Simulation summary

DFT (r2SCAN) gives Pb<sub>3</sub>SnSeS<sub>3</sub> (space group Cm) a density of 7.044 g/cm³, a mean distance to the nearest neighbour of 2.890 Å, a lattice constant a of 14.07 Å, a lattice constant b of 4.227 Å, a lattice constant c of 7.377 Å and a β of the conventional cell of 100.4 °.